First-principles data

Formula, Space group, Theory, Result
Y2Zr2Rh3, R-3m, PBEsol+DMFT, γ 10.920 mJ/(mol K²)
La4Ni5Cu2, P2/m, r2SCAN meta-GGA, E_above_hull 39 meV/atom; E_coh 4.47 eV per atom; D(EF) 0.47 per eV per atom; γ_band 12.3 mJ/(mol K²); calculated density 7.47 g/cm^3
La(CN2)Cl, P21/m, r2SCAN meta-GGA, S_vib at 50 K 9.0 J/(mol K); S_vib at 100 K 33.0 J/(mol K); S_vib at 200 K 78.5 J/(mol K); S_vib at 298 K 113.0 J/(mol K); S_vib at 600 K 183.5 J/(mol K); S_vib at 1000 K 241.0 J/(mol K)
La8Sc2In, C2/m, r2SCAN meta-GGA, E_above_hull 55 meV/atom; E_coh 3.90 eV per atom; D(EF) 1.05 per eV per atom; γ_band 27.3 mJ/(mol K²); calculated density 5.93 g/cm^3
CoTaTe2, P3m1, r2SCAN+rVV10, "constant-volume heat capacity (Cv, 50 K) 31.6 J/(mol K); constant-volume heat capacity (Cv, 100 K) 65.6 J/(mol K); constant-volume heat capacity (Cv, 200 K) 88.4 J/(mol K); constant-volume heat capacity (Cv, 298 K) 94.4 J/(mol K); constant-volume heat capacity (Cv, 600 K) 98.4 J/(mol K); constant-volume heat capacity (Cv, 1000 K) 99.2 J/(mol K)"
NiAs-type ScTe, P63/mmc, "r2SCAN, harmonic, at constant volume", "molar heat capacity at constant volume at 298 K (harmonic, r²SCAN) 47.8 J/(mol K)"
Ac2PaN4, Pbam, r2SCAN meta-GGA, E_above_hull 54 meV/atom; E_coh 6.11 eV per atom; D(EF) 0.55 per eV per atom; γ_band 9.10 mJ/(mol K²); calculated density 9.79 g/cm^3; E_form (SOC) -1.487 eV per atom
LaAgSnSe3, P21/m, r2SCAN+rVV10, "constant-volume heat capacity (Cv, 50 K) 76.8 J/(mol K); constant-volume heat capacity (Cv, 100 K) 122.4 J/(mol K); constant-volume heat capacity (Cv, 200 K) 141.6 J/(mol K); constant-volume heat capacity (Cv, 298 K) 145.8 J/(mol K); constant-volume heat capacity (Cv, 600 K) 148.8 J/(mol K); constant-volume heat capacity (Cv, 1000 K) 149.4 J/(mol K)"